Computed values

Task: estimate the DFT-r2SCAN result for tetragonal Zn4SrGe3 [P4/mmm].
Answer: B0 67 GPa

Q: What does DFT-r2SCAN give for monoclinic Ga3V4Ta2C3 [C2/c]?
A: The ωp is 3.16 eV, the rms band velocity at the Fermi level is 2.91 ×10⁵ m/s, the ρ·λ is 15.6 ×10⁻¹⁶ Ω m², the smallest principal plasma frequency is 1.85 eV, the largest intraband plasma frequency is 3.67 eV and the ρ0λ along the best axis is 12.0 ×10⁻¹⁶ Ω m².

Task: estimate the r2SCAN+rVV10 result for orthorhombic NbAsPCl13 [Cmc21].
Answer: enthalpy of formation -1.16 eV atom⁻¹

Q: What does DFT-HSE06 give for O vacancy in SrZrO3 [Pnma] (site 4c at 0.48 0.25 0.57) (remark: further charges may be stable)?
A: The ZPL energy for hole capture by the +1 charge state is 3.60 eV, the structural relaxation energy after a defect of charge +1 captures a hole is 1.02 eV, the average phonon energy for hole capture in charge state +1 is 56 meV, the lower limit of the Huang-Rhys parameter for hole capture at q = +1 is 18.4, the classical energy barrier for hole capture by multiphonon emission at charge +1 is 1.63 eV and the luminescence band maximum for radiative capture of a hole by the defect with charge +1 is 2.58 eV.

Q: What does DFT-r2SCAN give for trigonal Pt8Y3Sr [P3m1]?
A: The calculated E_gap is 0.00 eV.

Q: What does DFT-r2SCAN give for ScCr6GaGe5 [Pm]?
A: The bulk resistivity times mean free path along the axis where the product is largest is 112 ×10⁻¹⁶ Ω m².

Q: What does G₀W₀@r2SCAN give for rhombohedral ordered Ta0.5Nb0.5C [R-3m]?
A: The hot-electron lifetime at 2 eV (G0W0) is 8.5 fs, the hot-electron inelastic mean free path at 2 eV calculated with G0W0 is 5.6 nm, the hot-electron inelastic mean free path at 5 eV calculated with G0W0 is 1.7 nm, the τh at 2 eV (G₀W₀) is 12.9 fs and the hot-hole inelastic mean free path λh at 2 eV from one-shot GW is 8.4 nm.

Q: What does DFT-HSE06 give for BaW6Br3Cl11 [P1]?
A: The lattice contribution to the thermal conductivity at 300 K, maximum over all directions (Boltzmann transport, HSE06) is 0.30 W/(m·K).